Simulation summary

compound, symmetry, case, theory, remark, result
Pd13Cu3, Amm2, -, r2SCAN, -, average Pd Bader charge -0.07 e; average Cu Bader charge 0.29 e
VAgF5, No. 15, -, r²SCAN+U, -, VB1–VB2 splitting in the spin channel of the VBM 0.18 eV
scandium monosilicide, No. 225, -, r2SCAN, -, volume per atom 20 Å³ per atom
AlB3N4, No. 215, "+3% uniaxial strain along [111], other dimensions held", CAM-B3LYP, -, calculated smallest valence-to-conduction band gap at the same k-point 8.270 eV
ordered AgIn0.5Ga0.5Se0.5Te1.5, No. 1, at 4 GPa, HISS+SOC, -, volume per atom 28 Å³ per atom
Na2LiInSb2, Ibam, -, r²SCAN+rVV10, -, N(EF) including spin-orbit coupling 0.006 per eV per atom
Zn3Co, No. 139, on the lattice of CoPt3, HSE06, -, lowest zone-center optical phonon frequency (negative if imaginary) 118.1 1/cm
VSr3N3, No. 63, -, r2SCAN, -, per-atom electron population of the occupied V(3d) states 3.5; barycentre of the filled part of the V 3d band referenced to the valence band edge Ev -2.04 eV; per-atom electron population of the occupied N(2p) states 4.5; barycentre of the filled part of the N 2p band referenced to the valence band edge Ev -2.37 eV
Sb3AsTe6, P21/m, -, "r²SCAN+D4 with independent particles and HSE06's gap, where absorption reaches 1 per μm", "by direct transitions alone, 0.22 eV above the indirect gap", photon energy at α = 1 × 10⁴ cm⁻¹ 0.56 eV
TiLiON, No. 59, -, r2SCAN, -, DOS effective mass md* of the conduction band 3.3 m₀; NC (300 K) 1.5e+20 cm^-3; ΔE to next CB 0.00 eV; effective hole mass 0.39 m₀; density of states effective mass of holes 1.1 m₀; VB effective density of states at 300 K 2.8e+19 cm^-3
Au4Ag4Cu, No. 139, -, r2SCAN, -, reflectivity (450 nm) 46 %; reflectivity (550 nm) 76 %; reflectivity (633 nm) 91 %; reflectivity (650 nm) 92 %
PtNiV, No. 47, -, r2SCAN, -, ωp 4.74 eV; RMS Fermi velocity 3.83 ×10⁵ m/s; ρ0 × λ 8.86 ×10⁻¹⁶ Ω m²; minimum plasma frequency 2.41 eV; highest plasma frequency ωp in any direction 6.25 eV; ρ0λ along the best axis 5.20 ×10⁻¹⁶ Ω m²
Nb5W, No. 12, -, PBEsol, -, lowest zone-center optical phonon frequency (negative if imaginary) 133.3 1/cm
Al3Au2, No. 164, -, PBEsol, -, ΔHf -0.4 eV/atom
C3H5N9, No. 2, at 3 GPa, HSE06+D3, -, calculated band gap 4.4 eV
ordered ZnSn0.5Ge0.5N2, No. 31, +1.5% biaxial strain in the (010) plane, r2SCAN, -, volume per atom 13 Å³ per atom
La4Cu3O4Se4, I-42m, -, r2SCAN, -, ratio of absorption cross-section to particle volume for a small sphere suspended in water at wavelengths of 400 to 700 nm 1.9 μm²/μm³; ratio of absorption cross-section to particle volume for a small sphere suspended in water at wavelengths of 700 to 1350 nm 1.3 μm²/μm³
AuZn2TlTe4, No. 121, -, r2SCAN, -, ΔHf -0.3 eV/atom
Ni3Si4, R-3m, "(10-11) surface, 9.3 Å film", HSE06, -, calculated band gap 0.0 eV
CuMg30ZnO32, P4/mmm, -, r²SCAN+U, -, energy above the ground-state hull 9 meV per atom; theoretical density 3.82 g/cm^3
RuYLa2Ba, No. 123, -, r2SCAN, -, imaginary part of the interband dielectric function at 3 eV 13; imaginary part of the interband dielectric function at 5 eV 3.6
RbAgCoBr4, P21/m, -, r²SCAN+U+rVV10, -, ΔHf -1.0 eV/atom
titanium monoantimonide, No. 198, on the lattice of ZrSb, PET-OMat-S (machine-learned potential), -, K0 50 GPa
CaIrIn6, P4/mmm, -, r2SCAN, -, calculated energy gap including spin-orbit interaction 0.00 eV
SnAuP2, No. 12, -, r2SCAN, -, electronic DOS at the Fermi energy 0.24 per eV per atom
LaIrIn2, Cmcm, -, r2SCAN, -, "ε′(633 nm) 4.9; optical dielectric constant (imaginary part, 633 nm) 19"
Sn3CdTe4, No. 123, -, MACE-MPA-0 (machine-learned potential), -, ΔHf -0.3 eV/atom
IrNb6Ti12, No. 148, -, r2SCAN, -, net spin moment 0.0 Bohr magnetons per atom
MgCa2BaTe4, No. 63, -, r²SCAN+rVV10, -, per-atom electron population of the occupied Ba(5p) states 6.0; barycentre of the filled part of the Ba 5p band referenced to the valence band edge Ev -13.26 eV; per-atom electron population of the occupied Te(5s) states 1.9; barycentre of the filled part of the Te 5s band referenced to the valence band edge Ev -10.15 eV; per-atom electron population of the occupied Te(5p) states 5.4; barycentre of the filled part of the Te 5p band referenced to the valence band edge Ev -1.69 eV
YAgAl, Imm2, -, r2SCAN, -, K0 81 GPa
Rh4Y3Ge13, No. 223, -, r2SCAN, -, volume per atom 18 Å³ per atom
IrRuBa2Ge2, No. 115, -, r²SCAN+rVV10, -, C11 135 GPa; C12 43.5 GPa; C13 16.5 GPa; C33 18.4 GPa; C44 11.5 GPa; C66 64.5 GPa